DFT results

rhombohedral Ge7SnTe8 (R3m, rhombohedral), Ge 3d5/2 core electrons by HSE06 hybrid DFT -> binding energy from the valence band top 29.54 eV
rhombohedral B2Pt3(11-23) surface (R-3c, rhombohedral) by r2SCAN meta-GGA -> surface energy 1.42 J/m²
trigonal Cu2F9Fe (P-3m1, trigonal) by r²SCAN+U -> distance to the next valence band of its spin 0.00 eV
GdAg2Si2 (I4/mmm) by GGA-PBEsol -> volume 18.0 Å³ per atom